Computed values

compound	symmetry	method	result
CsLiCu2Cl4	I222	r²SCAN+rVV10	E_hull 56 meV per atom; E_coh 3.39 eV per atom; theoretical density 3.19 g/cm^3
Mn2Br3F	C2/m	r²SCAN+U+rVV10	mdh* 5.0 mₑ; VB effective density of states at 300 K 2.8e+20 cm⁻³; VB1–VB2 splitting in the spin channel of the VBM 0.21 eV
IrCr3Nb2	P63/mmc	r²SCAN	mean Bader basin volume V_Bader of Nb 14.8 Å^3; mean Bader basin volume V_Bader of Cr 12.2 Å^3; mean Bader basin volume V_Bader of Ir 21.5 Å^3
ZrCa2Se4	Pbam	r²SCAN+rVV10	Ca root mean square displacement (1D RMSD) at 298 K 0.122 Å; Zr root mean square displacement (1D RMSD) at 298 K 0.123 Å; Se root mean square displacement (1D RMSD) at 298 K 0.098 Å